Calculated properties

crystal & space group & theory & result \\
\hline
Y2SnS4 & C2/m & r2SCAN+rVV10 & electron density of states mass 1.2 m_e; effective density of conduction states at 300 K 3.2e+19 per cm³; distance to the next conduction band 0.56 eV; hole mass 0.63 m_e; hole density of states mass 0.69 m_e; effective density of valence states at 300 K 1.4e+19 per cm³ \\
NaTl3Cu4Te2O12 & C2/m & r²SCAN & electron density of states mass 2.4 m_e; effective density of conduction states at 300 K 9.4e+19 per cm³; distance to the next conduction band of its spin 0.17 eV; hole mass 16 m_e; hole density of states mass 9.7 m_e; effective density of valence states at 300 K 7.6e+20 per cm³ \\